Formula & Symmetry & Functional & Theoretical absorption onset relative to the band gap [eV] & Direct absorption onset at α = 10 μm⁻¹ [eV] & Coefficient of direct absorption for 589 nm light [per μm] & Ideal solar conversion efficiency of a 0.5 micron thick PV cell without phonon-assisted absorption [%] \\
\hline
K$_5$CuTeS$_2$ & P4/mmm & r2SCAN+rVV10 shifted to the HSE06 gap & 0.72 & 4.01 & 0.00 & 3.2 \\
BiZnCoO$_5$ & P2$_1$/c & r2SCAN+U shifted to the HSE06 gap & 0.17 & 2.68 & 1.4 & 19.0 \\